Calculated properties

Ti8ZnSb2 (C2/m, #12) by r2SCAN+rVV10 → unit cell volume 383.8 Å³, number of atoms in the cell 22
La7MnCl12 (R-3, #148) by r2SCAN+rVV10 → unit cell volume (hexagonal axes, Z = 3) 1926 Å³
MoGaB4 (P6/mmm, #191) by PBEsol → unit cell volume (Z = 1) 56.12 Å³, volume per atom 9.353 Å³
As2S2Te (I41md, #109) by PET-OMat-S+D3(BJ) (machine-learned potential) → unit cell volume (Z = 4) 493.2 Å³
Lu2Co(SO4)2(TeO3)2 (P-1, #2) by r2SCAN+U → unit cell volume (Z = 1) 297.8 Å³, volume per atom 14.18 Å³
MgO (P4/mmm, #123) by rev-vdW-DF2 → unit cell volume (2 atoms) 32.14 Å³
GeSiO4 (I-4, #82) by r2SCAN → unit cell volume 183.0 Å³, number of formula units Z 2
Ta5Pt (Cmmm, #65) by PBEsol → unit cell volume (Z = 2) 204.8 Å³
BaAl2O4 (Ama2, #40) by PBEsol → unit cell volume (28 atoms) 411.9 Å³
Nb7Sn (I4/mmm, #139) by MS1 → unit cell volume (16 atoms) 292.2 Å³
Ba4Nb2O9 (P-3m1, #164) by r2SCAN → unit cell volume 254.2 Å³, number of atoms in the cell 15
Zr2Se (P4/nmm, #129) by r2SCAN → unit cell volume (Z = 2) 129.5 Å³
MgHgGe2As3P (P1, #1) by PBEsol → unit cell volume 192.3 Å³, number of formula units Z 1, volume per atom 24.04 Å³
Ga4HfO8 (C2/m, #12) by GFN1-xTB (tight binding) → unit cell volume (26 atoms) 317.1 Å³
zinc-blende CdS (F-43m) by r2SCAN+D3(BJ) → unit cell volume 199.4 Å³, number of formula units Z 4
Ba2Rh5B4 (Fmmm, #69) by r2SCAN → unit cell volume 662.2 Å³, number of atoms in the cell 44
ScGaO3 (R3c, #161) by PET-OMat-S (machine-learned potential) → unit cell volume (hexagonal axes, Z = 6) 330.2 Å³
FeIr4Al3 (P4/mmm, #123) by r2SCAN → unit cell volume (Z = 1) 107.8 Å³, volume per atom 13.47 Å³
Sc4AsTe3Se (Cm) by r2SCAN → unit cell volume (18 atoms) 464.6 Å³, volume per atom 25.81 Å³
CoNiBe2 (Fm-3m, #225) by r2SCAN → unit cell volume 136.5 Å³, number of atoms in the cell 16, volume per atom 8.530 Å³
TaGe (F-43m, #216) by AM05 → unit cell volume (8 atoms) 192.6 Å³, volume per atom 24.08 Å³
TaCo2Al5 (I4/mmm, #139) by HISS → unit cell volume (16 atoms) 212.3 Å³, volume per atom 13.27 Å³
Ge5C (Imm2, #44) by PBEsol → unit cell volume 223.3 Å³, number of atoms in the cell 12
Pb2GaSbO6 (P4/mmm, #123) by PBE → unit cell volume 133.9 Å³, number of formula units Z 1